Simulation summary

Crystal; Symmetry; Method; Volume of the unit cell (Z = 1) [Å³]
MgMn5Te8; P-3m1; HSE; 390.9